DFT results

DFT (PBEsol) predicts that N1 Zr1 (P6$_3$/mmc) has a cell volume V (4 atoms) of 47.13 Å³.
r2SCANh predicts that Ag16 Ca7 Cu1 Se16 (Cm) has a cell volume V of 1848 Å³, a number of atoms in the cell of 80 and a volume per atom of 23.10 Å³.
DFT (PBE) predicts that InGaS3 (R3c) has a volume of the unit cell (hexagonal axes) of 623.6 Å³, a number of atoms in the cell of 30 and a volume per atom of 20.79 Å³.
DFT (PBEsol) predicts that Ag4 Ge8 Hf3 Nb1 (I4mm) has a conventional cell volume of 545.9 Å³, a number of formula units Z of 2 and a volume per atom of 17.06 Å³.
r2SCAN meta-GGA gives H3 K1 V1 (P6$_3$/mmc) a volume of the unit cell of 145.9 Å³ and a number of atoms in the cell of 10.
DFT (PBEsol) predicts that Au1 In5 Ni3 Sn3 (Cm) has a conventional cell volume of 487.9 Å³ and a number of atoms in the cell of 24.
r2SCAN+rVV10 gives Nb4 Se8 Tl5 (Pm) a unit cell volume of 419.4 Å³ and a number of atoms in the cell of 17.
DFT (PBE) gives Fe2 Se1 Te1 (P-3m1) a cell volume V (8 atoms) of 139.9 Å³.